DFT results

At the r2SCAN+U level, CoPO4 (C2221) shows an isochoric heat capacity (50 K) of 23.4 J/(mol K), an isochoric heat capacity (100 K) of 45.0 J/(mol K), an isochoric heat capacity (200 K) of 77.4 J/(mol K), an isochoric heat capacity (298 K) of 98.4 J/(mol K), an isochoric heat capacity (600 K) of 129.6 J/(mol K) and an isochoric heat capacity (1000 K) of 141.6 J/(mol K). At the r2SCAN level, Na$_3$Y$_3$B$_4$O$_{12}$ (P6$_3$mc) shows an isochoric heat capacity (50 K) of 62 J/(mol K), an isochoric heat capacity (100 K) of 176 J/(mol K), an isochoric heat capacity (200 K) of 304 J/(mol K), an isochoric heat capacity (298 K) of 374 J/(mol K), an isochoric heat capacity (600 K) of 475 J/(mol K) and an isochoric heat capacity (1000 K) of 517 J/(mol K). According to r2SCAN+rVV10, TmTlS$_2$ (R$\bar{3}$m) has an isochoric heat capacity (50 K) of 40.0 J/(mol K), an isochoric heat capacity (100 K) of 67.2 J/(mol K), an isochoric heat capacity (200 K) of 88.4 J/(mol K), an isochoric heat capacity (298 K) of 94.4 J/(mol K), an isochoric heat capacity (600 K) of 98.4 J/(mol K) and an isochoric heat capacity (1000 K) of 99.2 J/(mol K). According to r2SCAN, Dy$_2$CuS$_2$O$_{14}$Te$_2$ (P$\bar{1}$) has an isochoric heat capacity (50 K) of 76 J/(mol K), an isochoric heat capacity (100 K) of 178 J/(mol K), an isochoric heat capacity (200 K) of 298 J/(mol K), an isochoric heat capacity (298 K) of 370 J/(mol K), an isochoric heat capacity (600 K) of 466 J/(mol K) and an isochoric heat capacity (1000 K) of 500 J/(mol K). At the r2SCAN level, AlCu$_2$Ba$_2$F$_{12}$ (P$\bar{1}$) shows an isochoric heat capacity (50 K) of 73 J/(mol K), an isochoric heat capacity (100 K) of 178 J/(mol K), an isochoric heat capacity (200 K) of 304 J/(mol K), an isochoric heat capacity (298 K) of 359 J/(mol K), an isochoric heat capacity (600 K) of 405 J/(mol K) and an isochoric heat capacity (1000 K) of 416 J/(mol K). At the r2SCAN+rVV10 level, kermesite (antimony oxysulfide) (Sb2OS2) shows an isochoric heat capacity (50 K) of 35.0 J/(mol K), an isochoric heat capacity (100 K) of 67.5 J/(mol K), an isochoric heat capacity (200 K) of 98.5 J/(mol K), an isochoric heat capacity (298 K) of 110.5 J/(mol K), an isochoric heat capacity (600 K) of 120.5 J/(mol K) and an isochoric heat capacity (1000 K) of 123.0 J/(mol K). At the r2SCAN+U level, CrHoTeO$_6$ (P$\bar{3}$1c) shows an isochoric heat capacity (50 K) of 21.6 J/(mol K), an isochoric heat capacity (100 K) of 59.4 J/(mol K), an isochoric heat capacity (200 K) of 123.3 J/(mol K), an isochoric heat capacity (298 K) of 162.9 J/(mol K), an isochoric heat capacity (600 K) of 205.2 J/(mol K) and an isochoric heat capacity (1000 K) of 216.9 J/(mol K). According to r2SCAN+rVV10, CaSr$_2$P$_2$ (Cmc2$_1$) has an isochoric heat capacity (50 K) of 39.5 J/(mol K), an isochoric heat capacity (100 K) of 80.5 J/(mol K), an isochoric heat capacity (200 K) of 109.5 J/(mol K), an isochoric heat capacity (298 K) of 117.5 J/(mol K), an isochoric heat capacity (600 K) of 123.0 J/(mol K) and an isochoric heat capacity (1000 K) of 124.0 J/(mol K). According to r2SCAN, skutterudite cobalt triantimonide (CoSb3) has an isochoric heat capacity (50 K) of 29.6 J/(mol K), an isochoric heat capacity (100 K) of 64.8 J/(mol K), an isochoric heat capacity (200 K) of 88.4 J/(mol K), an isochoric heat capacity (298 K) of 94.4 J/(mol K), an isochoric heat capacity (600 K) of 98.4 J/(mol K) and an isochoric heat capacity (1000 K) of 99.2 J/(mol K). At the r2SCAN level, Rh$_2$ThSi$_2$ (I4/mmm) shows an isochoric heat capacity (50 K) of 28.0 J/(mol K), an isochoric heat capacity (100 K) of 65.5 J/(mol K), an isochoric heat capacity (200 K) of 101.0 J/(mol K), an isochoric heat capacity (298 K) of 113.0 J/(mol K), an isochoric heat capacity (600 K) of 121.5 J/(mol K) and an isochoric heat capacity (1000 K) of 123.5 J/(mol K). According to r2SCAN, Ba2NdSbO6 (R-3) has an isochoric heat capacity (50 K) of 56 J/(mol K), an isochoric heat capacity (100 K) of 114 J/(mol K), an isochoric heat capacity (200 K) of 176 J/(mol K), an isochoric heat capacity (298 K) of 206 J/(mol K), an isochoric heat capacity (600 K) of 236 J/(mol K) and an isochoric heat capacity (1000 K) of 244 J/(mol K). According to r2SCAN, ScY$_3$O$_6$ (Ia$\bar{3}$) has an isochoric heat capacity (50 K) of 20 J/(mol K), an isochoric heat capacity (100 K) of 73 J/(mol K), an isochoric heat capacity (200 K) of 159 J/(mol K), an isochoric heat capacity (298 K) of 199 J/(mol K), an isochoric heat capacity (600 K) of 235 J/(mol K) and an isochoric heat capacity (1000 K) of 244 J/(mol K). At the r2SCAN+U level, VSc$_2$CaO$_6$ (P1) shows an isochoric heat capacity (50 K) of 17 J/(mol K), an isochoric heat capacity (100 K) of 65 J/(mol K), an isochoric heat capacity (200 K) of 149 J/(mol K), an isochoric heat capacity (298 K) of 191 J/(mol K), an isochoric heat capacity (600 K) of 232 J/(mol K) and an isochoric heat capacity (1000 K) of 243 J/(mol K). According to r2SCAN, Na6ZnS4 (P63mc) has an isochoric heat capacity (50 K) of 70 J/(mol K), an isochoric heat capacity (100 K) of 168 J/(mol K), an isochoric heat capacity (200 K) of 239 J/(mol K), an isochoric heat capacity (298 K) of 257 J/(mol K), an isochoric heat capacity (600 K) of 270 J/(mol K) and an isochoric heat capacity (1000 K) of 273 J/(mol K). At the r2SCAN level, In$_3$Pt$_2$ (P$\bar{3}$m1) shows an isochoric heat capacity (50 K) of 62.0 J/(mol K), an isochoric heat capacity (100 K) of 100.5 J/(mol K), an isochoric heat capacity (200 K) of 117.5 J/(mol K), an isochoric heat capacity (298 K) of 121.5 J/(mol K), an isochoric heat capacity (600 K) of 124.0 J/(mol K) and an isochoric heat capacity (1000 K) of 124.5 J/(mol K). According to r2SCAN+rVV10, As$_2$Te$_5$ (C2/m) has an isochoric heat capacity (50 K) of 94.5 J/(mol K), an isochoric heat capacity (100 K) of 142.1 J/(mol K), an isochoric heat capacity (200 K) of 165.2 J/(mol K), an isochoric heat capacity (298 K) of 170.1 J/(mol K), an isochoric heat capacity (600 K) of 173.6 J/(mol K) and an isochoric heat capacity (1000 K) of 174.3 J/(mol K).